FeNiPt in Pnma by DFT-r2SCAN -> conventional cell volume (12 atoms) 153.6 Å³